Computed values

Bi2WO6 (Pca21)
functional: AM05
unit cell volume (36 atoms): 503.6 Å³

diamond-cubic Ge (Fd-3m)
functional: MACE-MPA-0 (machine-learned potential)
unit cell volume (8 atoms): 187.1 Å³

Sc2MgHf (Pmm2)
functional: r2SCAN
unit cell volume (4 atoms): 93.68 Å³
volume per atom: 23.42 Å³

Li3Ba2NbN4 (C2/c)
functional: HSE06
unit cell volume: 610.7 Å³
number of formula units Z: 4

CoGa2Al6 (P-62m)
functional: LDA
unit cell volume (Z = 1): 136.8 Å³

In4SnPb3 (C222)
functional: AM05
unit cell volume (16 atoms): 450.3 Å³
volume per atom: 28.15 Å³

ZnGeN2 (P3m1)
functional: revPBE+D3(BJ)
unit cell volume: 46.53 Å³
number of formula units Z: 1

Ti4Cd5N3 (P63/mmc)
functional: r2SCAN
unit cell volume (24 atoms): 351.4 Å³
volume per atom: 14.64 Å³

ZnGa2 (Fm-3m)
functional: r2SCAN
unit cell volume (12 atoms): 215.1 Å³

GaB2 (P6/mmm)
functional: rVV10
unit cell volume (Z = 1): 29.38 Å³

Au2CoSn (P4/mmm)
functional: PBEsol
unit cell volume: 68.43 Å³
number of formula units Z: 1

orthorhombic LaInO3 (Pnma)
functional: r2SCAN
unit cell volume: 281.6 Å³
number of formula units Z: 4

BaSr2Ag3O6 (C2/m)
functional: PBEsol
unit cell volume (Z = 2): 362.8 Å³
volume per atom: 15.12 Å³

Ga2In2P3As (Cmm2)
functional: PBEsol
unit cell volume: 372.5 Å³
number of formula units Z: 2

TaNb5N3 (Cm)
functional: r²SCAN+SOC
unit cell volume (Z = 2): 241.8 Å³
volume per atom: 13.43 Å³

MoCrSb4 (P2/m)
functional: PET-OMat-S (machine-learned potential)
unit cell volume: 140.3 Å³
number of atoms in the cell: 6
volume per atom: 23.38 Å³